DFT results

Ti4Fe3Cu (space group Im-3m, No. 229) | r2SCAN meta-GGA | cell volume per atom 13.7 A^3/atom
YScAg2Sn2 (space group P3m1, No. 156) | r2SCAN meta-GGA | D(EF) 0.15 per eV per atom
Zn4Se3S (space group I-42m, No. 121) | HSE06 hybrid DFT | calculated direct band gap 2.67 eV
In3GaAl6As6Sb4 (space group C2, No. 5), [100] axis strained uniaxially by -1% | HSE06 hybrid DFT | calculated lowest direct bandgap 1.361 eV | E(ε) − E(0) 0.559 meV per atom | σ_uniaxial (tensile > 0) -0.623 GPa